Calculated properties

formula & space group & system & theory & result \\
\hline
Ta3WB4 & Amm2 & - & Eliashberg theory (on r²SCAN's linear response, with PBEsol's spin-orbit correction) & Sommerfeld constant from r2SCAN with any spin-orbit coupling correction included 7.14 mJ/(mol K²); anisotropic Eliashberg T$_c$ (r2SCAN, with any spin-orbit correction) 0.4 K; electron-phonon mass enhancement parameter λ at the r2SCAN level, after any spin-orbit coupling correction 0.39; r2SCAN superconducting transition temperature from isotropic Eliashberg theory including any spin-orbit correction 0.4 K; r2SCAN London penetration depth λ$_L$ in the clean limit, including any SOC correction 45 nm; clean-limit coherence length (r2SCAN, with any SOC correction) 1562 nm \\
Al7B18 & R-3m & spin-orbit: if heavy & r²SCAN with the coupling to phonons & Sommerfeld constant from r2SCAN with any spin-orbit coupling correction included 13.92 mJ/(mol K²) \\